We ran PBEsol on the (100) face of magnesium zinc oxide (Mg₄ZnO₅) in No. 12 (8.6 Å thick layer) and found that its CBM depth below vacuum is 4.30 eV.
We ran LDA on a CaBrCl(110) slab in No. 10 (14.2 Å thick layer) and found that its CBM depth below vacuum is 2.57 eV.
When an isolated sheet of Hf₂S₃Se is calculated with SCAN, the CBM depth below vacuum is 5.03 eV.
We ran rSCAN on an isolated sheet of r-BN in No. 160 (layer count 3) (remark: doubtful) and found that its CBM depth below vacuum is 1.15 eV. In the lab, BN (cubic, F-43m) shows a surface electron affinity of -0.3 eV.